Computed values

crystal  space group  theory  result
VGe  #198  r2SCAN  ωp 3.42 eV; r.m.s. Fermi speed 3.68 ×10⁵ m/s; bulk resistivity × electron mean free path 15.9 ×10⁻¹⁶ Ω m²
WIr2  #63  r2SCAN  ωp 5.73 eV; r.m.s. Fermi speed 5.56 ×10⁵ m/s; bulk resistivity × electron mean free path 8.90 ×10⁻¹⁶ Ω m²; lowest free-carrier plasma energy 4.14 eV; max. plasma freq. 7.14 eV; resistivity × MFP along the best axis 5.93 ×10⁻¹⁶ Ω m²
HfNbV4  #216  r2SCAN  ωp 3.22 eV; r.m.s. Fermi speed 2.10 ×10⁵ m/s; bulk resistivity × electron mean free path 11.8 ×10⁻¹⁶ Ω m²; spin polarisation of the current -1 %
La2MgNi4Ge3  P-4m2  r2SCAN  ωp 3.64 eV; r.m.s. Fermi speed 4.10 ×10⁵ m/s; bulk resistivity × electron mean free path 15.9 ×10⁻¹⁶ Ω m²; lowest free-carrier plasma energy 2.75 eV; max. plasma freq. 4.01 eV; resistivity × MFP along the best axis 13.1 ×10⁻¹⁶ Ω m²
LaSc3Ag2  #123  r2SCAN  ωp 3.36 eV; r.m.s. Fermi speed 3.64 ×10⁵ m/s; bulk resistivity × electron mean free path 16.7 ×10⁻¹⁶ Ω m²; lowest free-carrier plasma energy 1.85 eV; max. plasma freq. 3.90 eV; resistivity × MFP along the best axis 12.6 ×10⁻¹⁶ Ω m²
La2AgZn4Ge3  P-4m2  r2SCAN  ωp 2.89 eV; r.m.s. Fermi speed 5.77 ×10⁵ m/s; bulk resistivity × electron mean free path 37.4 ×10⁻¹⁶ Ω m²; lowest free-carrier plasma energy 1.23 eV; max. plasma freq. 3.43 eV; resistivity × MFP along the best axis 27.4 ×10⁻¹⁶ Ω m²
Sr2Ir2In3  #12  r2SCAN  ωp 3.02 eV; r.m.s. Fermi speed 4.83 ×10⁵ m/s; bulk resistivity × electron mean free path 27.7 ×10⁻¹⁶ Ω m²; lowest free-carrier plasma energy 2.24 eV; max. plasma freq. 3.61 eV; resistivity × MFP along the best axis 20.2 ×10⁻¹⁶ Ω m²
Pd3CuAg2  #164  r2SCAN  ωp 6.22 eV; r.m.s. Fermi speed 6.82 ×10⁵ m/s; bulk resistivity × electron mean free path 9.67 ×10⁻¹⁶ Ω m²; lowest free-carrier plasma energy 5.44 eV; max. plasma freq. 6.58 eV; resistivity × MFP along the best axis 8.09 ×10⁻¹⁶ Ω m²
Nb2PdSe4S2  #12  r2SCAN+rVV10  ωp 1.91 eV; r.m.s. Fermi speed 4.02 ×10⁵ m/s; bulk resistivity × electron mean free path 58.8 ×10⁻¹⁶ Ω m²; lowest free-carrier plasma energy 0.37 eV; max. plasma freq. 3.06 eV; resistivity × MFP along the best axis 23.9 ×10⁻¹⁶ Ω m²
Ni12Al3Si  P4/mmm  r2SCAN  ωp 3.21 eV; r.m.s. Fermi speed 2.67 ×10⁵ m/s; bulk resistivity × electron mean free path 15.2 ×10⁻¹⁶ Ω m²; lowest free-carrier plasma energy 2.89 eV; max. plasma freq. 3.36 eV; resistivity × MFP along the best axis 14.0 ×10⁻¹⁶ Ω m²
LiY3S4  #221  r2SCAN  ωp 4.97 eV; r.m.s. Fermi speed 9.63 ×10⁵ m/s; bulk resistivity × electron mean free path 19.1 ×10⁻¹⁶ Ω m²
Eu2Pt2In  #15  r2SCAN  ωp 2.25 eV; r.m.s. Fermi speed 2.71 ×10⁵ m/s; bulk resistivity × electron mean free path 30.7 ×10⁻¹⁶ Ω m²; lowest free-carrier plasma energy 1.94 eV; max. plasma freq. 2.73 eV; resistivity × MFP along the best axis 22.9 ×10⁻¹⁶ Ω m²
Hf4SnC2Te  #187  r2SCAN  ωp 4.33 eV; r.m.s. Fermi speed 6.82 ×10⁵ m/s; bulk resistivity × electron mean free path 18.3 ×10⁻¹⁶ Ω m²; lowest free-carrier plasma energy 2.04 eV; max. plasma freq. 5.10 eV; resistivity × MFP along the best axis 13.2 ×10⁻¹⁶ Ω m²
YPt2GaSi  P4/nmm  r2SCAN  ωp 4.95 eV; r.m.s. Fermi speed 6.06 ×10⁵ m/s; bulk resistivity × electron mean free path 12.5 ×10⁻¹⁶ Ω m²; lowest free-carrier plasma energy 3.36 eV; max. plasma freq. 5.58 eV; resistivity × MFP along the best axis 9.67 ×10⁻¹⁶ Ω m²
V5Mo4Cr  #123  r2SCAN  ωp 6.50 eV; r.m.s. Fermi speed 5.50 ×10⁵ m/s; bulk resistivity × electron mean free path 7.11 ×10⁻¹⁶ Ω m²; lowest free-carrier plasma energy 5.50 eV; max. plasma freq. 6.95 eV; resistivity × MFP along the best axis 6.19 ×10⁻¹⁶ Ω m²
KZn13  #226  r2SCAN  ωp 3.62 eV; r.m.s. Fermi speed 8.18 ×10⁵ m/s; bulk resistivity × electron mean free path 31.3 ×10⁻¹⁶ Ω m²